AlZr4Se8 [F-43m] / r2SCAN / bulk modulus: 61 GPa